{"compound": "Ga3Cu2Ti2", "space_group": "Cmcm", "method": "r2SCAN meta-GGA", "cell volume [Å³]": 404.0, "number of atoms in the cell": 28, "volume per atom [Å³]": 14.43}
{"compound": "Ga4Co4Ca3", "space_group": "I-43m", "method": "r2SCAN meta-GGA", "cell volume (22 atoms) [Å³]": 401.3}
{"compound": "LaRhGa3", "space_group": "Fmm2", "method": "PET-OMAD-S (machine-learned potential)", "cell volume [Å³]": 383.7, "number of atoms in the cell": 20, "volume per atom [Å³]": 19.19}
{"compound": "laitakarite (Bi4Se3)", "method": "GFN1-xTB (tight binding)", "cell volume (hexagonal axes) [Å³]": 576.3, "number of atoms in the cell": 21}